ThS (Fm-3m, No. 225) / DFT-r2SCAN / D(EF) with spin-orbit interaction 0.63 per eV per atom
Sc2TaCo9 (R-3m, No. 166) / DFT-r2SCAN / D(EF) with spin-orbit interaction 1.10 per eV per atom / cohesion energy calculated with SO coupling 4.85 eV per atom